[r2SCAN] CuNd3Si3 (#44): unit-cell volume = 316.5 Å³, number of formula units Z = 2, volume per atom = 22.61 Å³
[PBEsol] HfVSe4 (P21/c): cell volume V (12 atoms) = 255.8 Å³
[PBEsol] Ag4PdPtY6 (#139): unit cell volume = 532.1 Å³, number of atoms in the cell = 24
[r2SCAN] Co3Ni (#194): cell volume = 84.72 Å³, number of formula units Z = 2
[r2SCAN] Pd8SeZn2 (#71): conventional cell volume = 335.9 Å³, number of atoms in the cell = 22, volume per atom = 15.27 Å³
[PBEsol] rock-salt yttrium monoselenide (#225): unit-cell volume (Z = 4) = 184.3 Å³, volume per atom = 23.03 Å³
[MEAM (force field)] Co3Pd5 (#123): unit cell volume (Z = 1) = 107.0 Å³, volume per atom = 13.37 Å³
[r2SCAN] C3Nb2Si3W4 (#156): cell volume V (Z = 1) = 155.1 Å³, volume per atom = 12.92 Å³
[PBE] C2Ge2Si3Zr (#38): volume of the conventional unit cell (16 atoms) = 269.7 Å³, volume per atom = 16.86 Å³
[r2SCAN] pyrite-type MgSe2: unit-cell volume (Z = 4) = 271.2 Å³
[MACE-MPA-0 (machine-learned potential)] Al4Cu3Pt (#229): conventional cell volume (Z = 2) = 217.4 Å³
[r2SCAN] OSeSr2 (#129): unit cell volume = 199.5 Å³, number of atoms in the cell = 8
[HSE06] ZrV2O7 (Pa-3): unit cell volume = 702.4 Å³, number of atoms in the cell = 40
[r2SCAN] B6MoTi2 (#191): volume of the conventional unit cell = 76.77 Å³, number of atoms in the cell = 9
[r2SCAN+SOC] CaYZn2 (Fm-3m): unit-cell volume (Z = 4) = 369.9 Å³, volume per atom = 23.12 Å³
[r2SCAN] Hf2N3Ta (#71): volume of the unit cell (Z = 2) = 135.0 Å³
[r2SCAN+rVV10] CdSTe4Zn4 (#44): cell volume = 547.2 Å³, number of atoms in the cell = 20
[r2SCAN+rVV10] Br3GdH3N (#2): unit cell volume = 677.8 Å³, number of formula units Z = 4
[r2SCAN] Cl4H2HgK6O12PtS4 (#1): volume of the conventional unit cell = 573.9 Å³, number of atoms in the cell = 30
[BLYP] AuScSn (#189): cell volume = 207.3 Å³, number of formula units Z = 3, volume per atom = 23.03 Å³
[PBEsol] AuCaSr2 (#62): volume of the conventional unit cell (16 atoms) = 582.9 Å³
[LDA] CdMg4ZnSe6 (P3m1): unit cell volume (Z = 1) = 299.6 Å³, volume per atom = 24.97 Å³
[r2SCAN] ScInAl2O6 (P21/m): unit cell volume = 190.4 Å³, number of atoms in the cell = 20
[HSE06] CInOY (#186): volume of the conventional unit cell (Z = 2) = 124.3 Å³